At the r2SCAN+rVV10 level, orthorhombic LaSi2P6 (Cmc2_1) shows a volume of the conventional unit cell of 2988 Å³ and a number of atoms in the cell of 144.

At the CHGNet 0.3.0 (machine-learned potential) level, rhombohedral CaSnF6 (R-3) shows a conventional cell volume (hexagonal axes, Z = 3) of 449.9 Å³.

At the r2SCAN meta-GGA level, Sc16Pt7Ge8 (Pm) shows a unit cell volume of 607.3 Å³ and a number of atoms in the cell of 31.

At the GGA-PBEsol level, tetragonal Fe3Co2Mn (P4/mmm) shows a unit cell volume (6 atoms) of 65.34 Å³.

At the r2SCAN meta-GGA level, LaGaSe2 (Pm) shows a cell volume V (Z = 1) of 99.86 Å³ and a volume per atom of 24.96 Å³.

According to r2SCAN meta-GGA, rhombohedral Zr2Cu6Be11 (R3m) has a unit cell volume (hexagonal axes, Z = 3) of 610.5 Å³ and a volume per atom of 10.71 Å³.

At the PBEsol+SOC level, CdHg2SeTe2 (I-4m2) shows a cell volume of 386.9 Å³, a number of atoms in the cell of 12 and a volume per atom of 32.24 Å³.

According to GGA-PBEsol, ZnWO4 (C2) has a cell volume V of 548.6 Å³, a number of atoms in the cell of 48 and a volume per atom of 11.43 Å³.

At the r2SCAN meta-GGA level, monoclinic Mg2Au4Ga (C2/m) shows a unit cell volume (14 atoms) of 261.7 Å³ and a volume per atom of 18.69 Å³.

At the DFT-LDA level, triclinic GaBiSSe3 (P1) shows a volume of the unit cell of 169.8 Å³ and a number of atoms in the cell of 6.

According to PBE+U, monoclinic KMnV2O7 (P2/c) has a cell volume V (22 atoms) of 284.9 Å³ and a volume per atom of 12.95 Å³.

According to r2SCAN meta-GGA, trigonal ScTiVMoC4 (P3m1) has a cell volume of 82.32 Å³, a number of atoms in the cell of 8 and a volume per atom of 10.29 Å³.

According to r2SCAN+U, orthorhombic CuCoF4 (Cmmm) has a volume of the conventional unit cell of 136.4 Å³ and a number of atoms in the cell of 12.

At the r2SCAN+D3(BJ) level, orthorhombic gallium(III) selenide (Cmc2_1) shows a conventional cell volume of 464.8 Å³ and a number of formula units Z of 4.

According to SevenNet-0 (machine-learned potential), tetragonal PbSrZr2O6 (P4/mmm) has a unit-cell volume of 148.2 Å³ and a number of formula units Z of 1.

At the r2SCANh level, K2PdH4 (P4/mmm) shows a cell volume of 127.2 Å³ and a number of formula units Z of 1.

According to r2SCAN meta-GGA, trigonal CaTa2Ru3 (P-3m1) has a unit-cell volume of 98.46 Å³ and a number of formula units Z of 1.

At the MACE-MPA-0 (machine-learned potential) level, orthorhombic LaYSi2 (Amm2) shows a unit cell volume of 381.0 Å³ and a number of formula units Z of 4.

According to GGA-PBEsol, tetragonal Sr2CoVO6 (P4/mmm) has a unit cell volume (Z = 1) of 109.4 Å³.

At the GGA-PBEsol level, rhombohedral GaScO3 (R3m) shows a volume of the unit cell (hexagonal axes, Z = 3) of 173.5 Å³.

According to r2SCAN meta-GGA, triclinic CdMgZnO3 (P1) has a conventional cell volume of 158.9 Å³ and a number of formula units Z of 2.

At the r2SCAN meta-GGA level, Cu2FeAlO4 (P-3m1) shows a unit cell volume of 81.18 Å³, a number of formula units Z of 1 and a volume per atom of 10.15 Å³.

According to r2SCAN+rVV10, Ba2NiCu (R3m) has a conventional cell volume (hexagonal axes) of 400.8 Å³ and a number of formula units Z of 3.

At the DFT-LDA level, trigonal TiAs2O6H2 (P-3) shows a unit-cell volume of 119.8 Å³, a number of atoms in the cell of 11 and a volume per atom of 10.89 Å³.